crystal  symmetry  theory  result
EuGeTeO6  P312  r²SCAN  total magnetic moment per formula unit 0.00 μB
Ag2Pu2O7  C2/m  r2SCAN+U  magnetic moment per formula unit 0.00 μB
tetragonal intermetallic TaMoCo₆  P4/mmm  GGA-PBEsol  magnetic moment 0.05 μB per formula unit
rhombohedral FeIn₂GaO₆ (iron indium gallium oxide)  R3  r2SCANh  total magnetic moment per formula unit 0.00 μB